DFT results

vdW-DF2 gives Ti5NbCN5 (#156) a conventional cell volume (12 atoms) of 125.5 Å³.
HSE06 gives MgCd3Zn2Te3Se3 (#8) a conventional cell volume (Z = 2) of 710.9 Å³.
r²SCAN gives YCu2ScO2Se2 (#99) a conventional cell volume of 124.6 Å³, a number of atoms in the cell of 8 and a volume per atom of 15.58 Å³.
r²SCAN gives YCu5O4 (#164) a conventional cell volume of 117.7 Å³, a number of atoms in the cell of 10 and a volume per atom of 11.77 Å³.
HSE06 predicts that Ca4Al6WO16 (#217) has a conventional cell volume (54 atoms) of 824.6 Å³.
HSE06 predicts that NaLaO2 (#141) has a conventional cell volume (16 atoms) of 262.6 Å³ and a volume per atom of 16.41 Å³.
r²SCAN gives Ca3Hf3Cd2C2 (P-4m2) a conventional cell volume of 211.9 Å³ and a number of atoms in the cell of 10.
HISS gives CsKCd2AsP (#12) a conventional cell volume of 752.0 Å³ and a number of atoms in the cell of 24.
r²SCAN gives Mn3FeGe3 (#162) a conventional cell volume (56 atoms) of 826.6 Å³ and a volume per atom of 14.76 Å³.
PBEsol predicts that SrMgZnGa2 (#119) has a conventional cell volume (10 atoms) of 214.1 Å³.
r²SCAN gives MgCdS2 (Pna21) a conventional cell volume (16 atoms) of 382.4 Å³ and a volume per atom of 23.90 Å³.
r²SCAN predicts that CaEuP2O7 (#2) has a conventional cell volume (22 atoms) of 289.7 Å³.
PBE gives Ba2TiSnO6 (#225) a conventional cell volume of 557.8 Å³ and a number of atoms in the cell of 40.
r²SCAN gives Cs2SnBrI3 (#71) a conventional cell volume (14 atoms) of 702.1 Å³.
r2SCAN+U gives SrFe2SiO5 (#9) a conventional cell volume of 1932 Å³ and a number of formula units Z of 16.
HSE06 predicts that Sr4ZnCdSi4O2S12 (P-4) has a conventional cell volume (24 atoms) of 555.0 Å³ and a volume per atom of 23.13 Å³.
r²SCAN predicts that Ga3AlAs2Sb2 (#35) has a conventional cell volume (16 atoms) of 413.1 Å³ and a volume per atom of 25.82 Å³.
PBE gives SrFe2As2 (#139) (remark: doubtful) a conventional cell volume of 184.1 Å³, a number of formula units Z of 2 and a volume per atom of 18.41 Å³.
HSE06 gives ZrPtAl (#189) a conventional cell volume of 158.9 Å³ and a number of atoms in the cell of 9.
r²SCAN predicts that ZrCd3 (#221) has a conventional cell volume (4 atoms) of 84.32 Å³.
LDA predicts that ZrSnTe4 (#164) has a conventional cell volume of 174.6 Å³ and a number of atoms in the cell of 6.
r²SCAN gives CaZnNI (#62) a conventional cell volume (Z = 4) of 401.6 Å³.
r2SCAN+D3(BJ) gives Hf2TiSe5S (#8) a conventional cell volume of 428.2 Å³ and a number of formula units Z of 2.
r²SCAN predicts that ZrTa2Ni9 (#139) has a conventional cell volume (24 atoms) of 295.2 Å³ and a volume per atom of 12.30 Å³.
PBEsol gives HfSi (#225) a conventional cell volume of 148.7 Å³ and a number of atoms in the cell of 8.
r2SCAN+rVV10 gives ZrTiN2I2 (#25) a conventional cell volume of 135.6 Å³, a number of atoms in the cell of 6 and a volume per atom of 22.60 Å³.
r2SCAN+SOC predicts that TiIrGa5 (#123) has a conventional cell volume (Z = 1) of 113.0 Å³.
PBEsol predicts that AgCdPS4 (#5) has a conventional cell volume (Z = 2) of 328.2 Å³.
r2SCAN+U predicts that gamma-LiV2O5 has a conventional cell volume (32 atoms) of 370.2 Å³.
CHGNet 0.3.0 (machine-learned potential) predicts that LaPd5 (P6/mmm) has a conventional cell volume (6 atoms) of 113.7 Å³ and a volume per atom of 18.96 Å³.
r2SCAN+rVV10 gives Pb3TiO6 (#12) a conventional cell volume (Z = 2) of 267.6 Å³.
PBEsol gives RuIr (#164) a conventional cell volume (Z = 2) of 54.86 Å³.